Simulation summary

* CaIrO3 (space group R-3, no. 148): MACE-MPA-0 (machine-learned potential) unit-cell volume (hexagonal axes, 30 atoms) 390.5 Å³
* GeNb2 (space group P-62m, no. 189): r²SCAN+SOC unit-cell volume (Z = 3) 154.1 Å³
* Ag5As2CuS8 (space group C2, no. 5): HSE06 unit-cell volume 708.1 Å³, number of formula units Z 2
* Ge7Mo4Si (space group Pm, no. 6): r²SCAN unit-cell volume 186.5 Å³, number of formula units Z 1
* CdSb4Sn2Zn (space group I-4, no. 82): r²SCAN+rVV10 unit-cell volume 522.9 Å³, number of formula units Z 2, volume per atom 32.68 Å³
* Mn2NiO6Ti (space group R3, no. 146): PBEsol unit-cell volume (hexagonal axes) 288.8 Å³, number of formula units Z 3, volume per atom 9.625 Å³
* CaLa2MoO6 (space group P21/c): r²SCAN+U unit-cell volume (20 atoms) 281.0 Å³, volume per atom 14.05 Å³
* Al2Ba3GaIr3Sr3 (space group Cm, no. 8): PBEsol unit-cell volume 804.9 Å³, number of formula units Z 2, volume per atom 33.54 Å³
* In2HfSiO7 (space group Cm): PBEsol unit-cell volume (Z = 2) 296.6 Å³, volume per atom 13.48 Å³
* CsH (space group Cmcm, no. 63): r²SCAN unit-cell volume (Z = 4) 238.2 Å³
* wurtzite AgBr (space group P63mc): PET-MAD-S 1.6 (machine-learned potential) unit-cell volume (4 atoms) 121.7 Å³
* Bi2MnTe4 (space group R-3m): r²SCAN+rVV10 unit-cell volume (hexagonal axes, 21 atoms) 670.9 Å³, volume per atom 31.95 Å³
* CdHg2Te5Zn2 (space group Imm2, no. 44): PBEsol unit-cell volume 634.0 Å³, number of atoms in the cell 20
* 1T-PtSe2 (space group P-3m1, no. 164): PBE+D3(BJ) unit-cell volume 59.25 Å³, number of atoms in the cell 3, volume per atom 19.75 Å³
* Bi2RuTiO6 (space group R-3): MACE-MPA-0 (machine-learned potential) unit-cell volume (hexagonal axes) 380.4 Å³, number of formula units Z 3
* Ga4N (space group P-43m, no. 215): LDA unit-cell volume 77.24 Å³, number of atoms in the cell 5
* BaInGaO4 (space group Imma): MS-B86bl unit-cell volume 420.5 Å³, number of formula units Z 4
* rhombohedral Sb2Te3 (space group R-3m): MACE-MPA-0+D3(BJ) (machine-learned potential) unit-cell volume (hexagonal axes, 15 atoms) 472.9 Å³
* tetragonal CsN3 (space group I4/mcm): r²SCAN unit-cell volume 349.6 Å³, number of formula units Z 4, volume per atom 21.85 Å³
* BaEu2Rh4Ge16 (space group I4/mmm): PBE+U unit-cell volume 958.2 Å³, number of formula units Z 2
* AsMgV (space group Fmm2, no. 42): PBEsol unit-cell volume 602.1 Å³, number of atoms in the cell 36
* GeMn3O6 (space group R3, no. 146): r²SCAN unit-cell volume (hexagonal axes) 306.6 Å³, number of formula units Z 3
* Al4PtSi (space group R-3m, no. 166): PET-OMAD-S (machine-learned potential) unit-cell volume (hexagonal axes, Z = 3) 311.3 Å³
* Mg2RuCu (space group P4/mmm): PBEsol unit-cell volume (Z = 1) 58.89 Å³, volume per atom 14.72 Å³
* Bi4O5S (space group Pbcn, no. 60): r²SCAN unit-cell volume 1497 Å³, number of atoms in the cell 80, volume per atom 18.71 Å³
* Ca2Rh (space group I4/mmm, no. 139): PET-OMat-S (machine-learned potential) unit-cell volume (6 atoms) 164.4 Å³
* Y2Pt10Cd3Ga (space group Amm2): PBEsol unit-cell volume 530.8 Å³, number of atoms in the cell 32
* LaSmGaAlO6 (space group Pc): r²SCAN unit-cell volume (20 atoms) 222.8 Å³
* Sc2Hf3C4P (space group R3m): PBEsol unit-cell volume (hexagonal axes, 30 atoms) 398.9 Å³
* ZrTiN2 (space group I41/amd): r²SCAN unit-cell volume 173.9 Å³, number of formula units Z 4
* NdFe6SnGe5 (space group Cmcm): PBE unit-cell volume (Z = 4) 783.6 Å³, volume per atom 15.07 Å³
* Zn2SiO4-V (space group Imma): r²SCAN unit-cell volume 553.3 Å³, number of atoms in the cell 56